Simulation summary

(O2)Zn2F6 (P2/c); r²SCAN+rVV10; spin polarisation at Fermi level: -100 %
scandium substitution for cobalt at the CoSi2(001)/Si(001) interface with half an atomic plane of Co, at a coverage of 0.84 × 10¹⁴ atoms cm⁻²; DFT-r2SCAN (remark: another sort of site lies lower; the contact is strongly strained; an idealized interface; this method failed its lab check); segregation energy (from the interior of CoSi2): -2.32 eV